MgMnGa$_2$O$_6$ (R3) / r²SCAN+U / mean onsite force constant of the magnesium atoms 184 N/m / mean onsite force constant of the manganese atoms 485 N/m / mean onsite force constant of the gallium atoms 269 N/m / mean onsite force constant of the oxygen atoms 242 N/m
monoclinic lanthanum cobalt manganite / r²SCAN+U / mean onsite force constant of the lanthanum atoms 170 N/m / mean onsite force constant of the cobalt atoms 210 N/m / mean onsite force constant of the manganese atoms 447 N/m / mean onsite force constant of the oxygen atoms 164 N/m